{"formula": "CoRh2O4", "sg": "Fd-3m", "xc": "r2SCAN+U", "total magnetic moment [μB/formula unit]": 0.00}
{"formula": "tetragonal KMnCrTe2", "sg": "I-4m2", "xc": "r2SCAN+rVV10", "net magnetic moment per formula unit [μB]": 0.00}
{"formula": "NiAs-type CrTe", "sg": "P6_3/mmc", "xc": "GGA-PBEsol", "magnetic moment per formula unit [μB]": 3.41}
{"formula": "rhombohedral Mn3GaN", "sg": "R-3m", "xc": "revTPSS", "total magnetic moment [μB per formula unit]": 0.00}
{"formula": "tetragonal HfZr3O8", "sg": "I-42m", "xc": "r2SCAN meta-GGA", "net moment [μB/formula unit]": 0.00}
{"formula": "rhombohedral ThMo6Te6Se2", "sg": "R-3", "xc": "r2SCAN+rVV10", "net moment [μB/formula unit]": 0.00}
{"formula": "CuFe2V3O12", "sg": "P-1", "xc": "r2SCAN+U", "net magnetic moment [μB/formula unit]": 0.00}
{"formula": "tetragonal Fe2MoO4", "sg": "I4_1/a", "xc": "r2SCAN+U", "total magnetic moment [μB/formula unit]": 6.00}
{"formula": "tetragonal Ca3Al2Te2O12", "sg": "I4_1/acd", "xc": "r2SCAN meta-GGA", "magnetic moment [μB/formula unit]": 0.00}
{"formula": "monoclinic Li5ScO4", "sg": "P2/m", "xc": "r2SCAN meta-GGA", "net magnetic moment per formula unit [μB]": 0.00}
{"formula": "triclinic AlGe", "sg": "P-1", "xc": "r2SCAN meta-GGA", "magnetic moment per formula unit [μB]": 0.00}
{"formula": "orthorhombic Ba2Sr2BiSbTe", "sg": "Pmc2_1", "xc": "r2SCAN+rVV10", "total magnetic moment [μB per formula unit]": 0.00}